DFT results

[r2SCAN] Al4Sb2O9 [Pbam]: Al–O nearest-neighbor distance = 1.73 Å, Sb–O nearest-neighbor distance = 2.01 Å
[vdW-DF2] delta-Al3Ni2 [P-3m1]: mean atomic volume = 15 Å^3/atom
[r2SCAN] MnCuAuZn [F-43m]: formation energy = -0.2 eV per atom
[r2SCAN] Y2N [R-3m]: lowest zone-center optical phonon frequency (negative if imaginary) = 135.2 cm-1